DFT results

Formula  Space group  Case  Functional  Remark  ω_max(Γ) [cm-1]
AgTa(PO4)2  C2/m, #12  -  r²SCAN  has imaginary modes; without LO-TO splitting  1268
InGa2Al3As4Sb2  Cm  -  GGA-PBEsol  without LO-TO splitting  352
trinickel silicide  Pm-3m, #221  -  HSE12s  without LO-TO splitting  334
Mg5SeTe4  I-4m2, #119  (001)-plane biaxial strain: -3%  r²SCAN  without LO-TO splitting  311
Ba2AuAs  Fm-3m, #225  -  r2SCAN+rVV10  without LO-TO splitting  108
tin(II) oxysulfate  P-421c, #114  -  r²SCAN  without LO-TO splitting  1162
mercuric oxide  Pmmn, #59  -  GGA-PBEsol  without LO-TO splitting  665
Sc2V3Fe  P63/mmc  -  GGA-PBEsol  without LO-TO splitting  297
ZnBe2Se3  Cc, #9  -  r²SCAN  without LO-TO splitting  523
RhMn  R-3m, #166  -  GGA-PBEsol  not the ground state; doubtful; without LO-TO splitting  300
Nb6InBi  Pm-3, #200  -  HSE  without LO-TO splitting  205
LaIr2GaSi  I4mm, #107  -  HSE  without LO-TO splitting  380
beta-Mn2V2O7  C2/m  -2.4% biaxial strain in the (001) plane  GGA-PBEsol  doubtful: it relaxed to a cell whose proportions differ from the given one's by over 8%; without LO-TO splitting  753
SrBi3  Pm-3m, #221  -  r2SCAN+rVV10  without LO-TO splitting  120
SrV2O4  Cmcm, #63  -  PET-OMat-S (machine-learned potential)  without LO-TO splitting  643
Ca3GaO  Pm-3m  +1.6% biaxial strain in the (001) plane  r²SCAN  doubtful: the k-mesh, or the interpolation on it, may be too coarse; without LO-TO splitting  337
Ba2ZnAsP  Pmmn, #59  -  r2SCAN+rVV10  without LO-TO splitting  247
NiV2O6  P-1  -  PBEsol+U  without LO-TO splitting  995
CsGaS2-mC16  -  -  GGA-PBEsol  without LO-TO splitting  383
B2 MnPd  Pm-3m  +2% biaxial strain in the (110) plane  r²SCAN  not the ground state; without LO-TO splitting  211
Pb4SnSTe4  R-3m, #166  (10-10)-plane biaxial strain: +1%  GGA-PBEsol  without LO-TO splitting  180
Pb2ZrSnO6  P4/mmm, #123  -  SevenNet-l3i5 (machine-learned potential)  without LO-TO splitting  712
FrCrSe2  R-3m  -  GGA-PBEsol  without LO-TO splitting  246
CaAu2Se2  P-3m1, #164  -  DFT-LDA  without LO-TO splitting  183